formula & space group & functional & result \\
\hline
Ta2MoFe & Fm-3m & DFT (r2SCAN) & unit cell volume (16 atoms) 247.0 Å³ \\
BaMgAsF & P4/nmm & PET-MAD-S 1.6 (machine-learned potential) & cell volume V 185.1 Å³; number of formula units Z 2 \\